Simulation summary

r2SCAN run on PdIn/Ga2AsP(001) finished: interface energy = 0.87 J m⁻²
r2SCAN run on Co5Ba2P4 in C2/m, monoclinic finished: shear modulus G = 55.0 GPa, modulus of elasticity = 137 GPa, Poisson's ratio = 0.25, crystallographic density D_x = 6.29 g/cm3, bulk modulus −V(∂P/∂V) = 88.7 GPa, universal elastic anisotropy index = 1.3